1. AgCuAl [P-3m1]: PBEsol conventional cell volume 85.36 Å³, number of atoms in the cell 6, volume per atom 14.23 Å³
2. tetragonal TiAlC2 [No. 123]: PET-OMAD-S (machine-learned potential) unit cell volume 39.31 Å³, number of formula units Z 1